formula	symmetry	theory	result
TiCo4Pt	F-43m	DFT (LDA)	volume of the conventional unit cell (Z = 4) 275.5 Å³
GaFe₂Y₆	Immm, #71	DFT (r2SCAN)	volume of the conventional unit cell (Z = 4) 918.0 Å³; volume per atom 25.50 Å³
PdPtScY	F4̄3m, #216	hybrid DFT (HSE06)	volume of the conventional unit cell (16 atoms) 313.6 Å³; volume per atom 19.60 Å³
ZrLi₂P₂	P3̄m1, #164	DFT (r2SCAN)	volume of the conventional unit cell 85.35 Å³; number of formula units Z 1